Computed values

Within AM05, B₂Mo₃ (space group No. 127) is found to have a volume of the conventional unit cell of 111.3 Å³, a number of formula units Z of 2 and a volume per atom of 11.13 Å³.
Within BLYP, Ni₅Tl (space group No. 65) is found to have a volume of the conventional unit cell (Z = 2) of 160.2 Å³.